Simulation summary

Ti4CN3 [Pm-3m, No. 221]
functional: r2SCAN meta-GGA
phonon cutoff energy: 86 meV

chalcopyrite MgSiP2, holes
functional: PBEsol on HSE06 bands with spin–orbit coupling
phonon cutoff energy: 64 meV